Calculated properties

TPSS gives CsNaZnS₂ (I4̄m2, #119) a volume of the conventional unit cell (10 atoms) of 259.5 Å³ and a volume per atom of 25.95 Å³. DFT-PBEsol gives FePtNi₃ (Imm2, #44) a volume of the conventional unit cell of 116.2 Å³ and a number of atoms in the cell of 10. MACE-MPA-0 (machine-learned potential) predicts that yttrium monoaluminate (YAlO₃) (R32, #155) has a volume of the conventional unit cell (hexagonal axes) of 351.6 Å³ and a number of formula units Z of 6. r²SCAN+D3(BJ) gives 1T-stannic selenide a volume of the conventional unit cell (Z = 1) of 78.88 Å³. SevenNet-0 (machine-learned potential) gives Sc₃YIn₂B₃N₉ (P31m, #157) a volume of the conventional unit cell of 203.0 Å³ and a number of formula units Z of 1. DFT-HSE06 predicts that h-MgO (P63/mmc) has a volume of the conventional unit cell of 44.00 Å³ and a number of atoms in the cell of 4. rSCAN gives MgHgTe2 (Pmn21) a volume of the conventional unit cell (8 atoms) of 277.5 Å³ and a volume per atom of 34.69 Å³. DFT-r2SCAN gives Sn₄Si₇C (Pm, #6) a volume of the conventional unit cell of 268.8 Å³ and a number of atoms in the cell of 12. PET-OMat-S (machine-learned potential) gives cubic perovskite lead metastannate (Pm3̄m, #221) a volume of the conventional unit cell (Z = 1) of 70.30 Å³ and a volume per atom of 14.06 Å³. DFT-PBE gives TaNbO₅ (Cm, #8) (remark: doubtful: it relaxed to a cell whose proportions differ from the given one's by over 8%) a volume of the conventional unit cell (Z = 2) of 256.5 Å³. DFT-r2SCAN predicts that SiSb₃ (R3̄m, #166) has a volume of the conventional unit cell (hexagonal axes, 24 atoms) of 688.8 Å³ and a volume per atom of 28.70 Å³. DFT-PBEsol gives δ-Ni₂Al₃ a volume of the conventional unit cell (5 atoms) of 67.73 Å³.